DFT-r2SCAN gives Ga4Ir2RuMg in R-3m (remark: metallic, and in good metals electrons carry most of the heat) a bulk over shear modulus of 3.17, a longitudinal sound speed of 4.69 km/s, a transverse sound speed of 2.21 km/s, a mean sound speed of 2.49 km/s, a Debye temperature of 305 K and a minimum lattice thermal conductivity of 0.86 W/(m K).
DFT-r2SCAN gives Ni8YLa3 in R3m an absorption of a small sphere in water (400 to 700 nm) of 12 μm²/μm³ and an absorption of a small sphere in water (700 to 1350 nm) of 4.3 μm²/μm³.
DFT-r2SCAN predicts that AgAlS2O8 in C2/m (remark: without LO-TO splitting) has a highest zone-center phonon of 1291 cm-1.
DFT-r2SCAN gives CaPd2In2 in P21/m an electrons per atom (filled shells, Pd 4d) of 9.4, a band centre from the Fermi level (filled shells, Pd 4d) of -3.02 eV, an electrons per atom (filled shells, In 5s) of 1.3, a band centre from the Fermi level (filled shells, In 5s) of -5.69 eV, an electrons per atom (filled shells, In 5p) of 2.2 and a band centre from the Fermi level (filled shells, In 5p) of -2.66 eV.